Q: What does r2SCAN give for CaY2ScS4 (calcium yttrium scandium sulfide) (P2/m, #10)?
A: The energy above the hull (EAH) is 41 meV/atom, the cohesive energy is 5.51 eV per atom, the DOS at E_F is 0.41 per eV per atom, the unenhanced Sommerfeld coefficient γ is 7.76 mJ/(mol K²) and the crystal density is 3.95 g/cc.

Q: What does r2SCAN give for La2Ni4Ga3 intermetallic (Cmce, #64)?
A: The energy above the hull (EAH) is 78 meV/atom, the cohesive energy is 4.36 eV per atom, the DOS at E_F is 0.71 per eV per atom, the unenhanced Sommerfeld coefficient γ is 15.03 mJ/(mol K²) and the crystal density is 7.97 g/cc.

Q: What does r2SCAN give for Ti2TaZn6 intermetallic (P6/mmm, #191)?
A: The energy above the hull (EAH) is 87 meV/atom, the cohesive energy is 3.07 eV per atom, the DOS at E_F is 0.55 per eV per atom, the unenhanced Sommerfeld coefficient γ is 11.61 mJ/(mol K²), the crystal density is 8.25 g/cc and the formation energy per atom including spin-orbit coupling is -0.161 eV per atom.

Q: What does r2SCAN give for ScHf3 intermetallic (Pmm2, #25)?
A: The energy above the hull (EAH) is 9 meV/atom, the cohesive energy is 5.77 eV per atom, the DOS at E_F is 0.65 per eV per atom, the unenhanced Sommerfeld coefficient γ is 6.16 mJ/(mol K²), the crystal density is 10.63 g/cc and the formation energy per atom including spin-orbit coupling is 0.001 eV per atom.

Task: estimate the r2SCAN result for AgAu6Zn5 (Cmmm).
Answer: energy above the hull (EAH) 13 meV/atom, cohesive energy 2.76 eV per atom, DOS at E_F 0.23 per eV per atom, unenhanced Sommerfeld coefficient γ 6.4 mJ/(mol K²), crystal density 14.02 g/cc and formation energy per atom including spin-orbit coupling -0.200 eV per atom

Q: What does r2SCAN+U give for MoO5S (P-1, #2)?
A: The vibrational entropy at 50 K is 8.4 J/(mol K), the vibrational entropy at 100 K is 30.1 J/(mol K), the vibrational entropy at 200 K is 76.3 J/(mol K), the vibrational entropy at 298 K is 116.9 J/(mol K), the vibrational entropy at 600 K is 210.0 J/(mol K) and the vibrational entropy at 1000 K is 290.5 J/(mol K).

Q: What does r2SCAN give for Pd7AuAs2 (palladium gold arsenide) (I4/mmm, #139)?
A: The energy above the hull (EAH) is 30 meV/atom, the cohesive energy is 4.07 eV per atom, the DOS at E_F is 0.51 per eV per atom, the unenhanced Sommerfeld coefficient γ is 11.9 mJ/(mol K²), the crystal density is 11.17 g/cc and the formation energy per atom including spin-orbit coupling is -0.286 eV per atom.

Task: estimate the PBEsol+DMFT result for IrNi5Cu4 (P4/mmm).
Answer: electronic specific heat coefficient 44.02 mJ/(mol K²)